Cu2In2Se3S (C2), Cu migration by the interstitial mechanism, charge: 1, path: the easiest that leads in all three directions
functional: r2SCAN on a learned potential's paths
3D migration barrier: 0.18 eV

α-Fe2O3 (R-3c), Fe migration by the vacancy mechanism, charge: 3, path: the easiest that leads in all three directions
functional: r2SCAN+U on a learned potential's paths
3D migration barrier: 1.54 eV

Ag2SiO3 (P212121), Ag migration by the vacancy mechanism, charge: 1, path: the easiest that leads in all three directions
functional: r2SCAN on a learned potential's paths
3D migration barrier: 0.52 eV

MnP-type PtGe (Pnma), Ge migration by the interstitial mechanism, path: the easiest that leads in all three directions
functional: r2SCAN on a learned potential's paths
3D migration barrier: 0.95 eV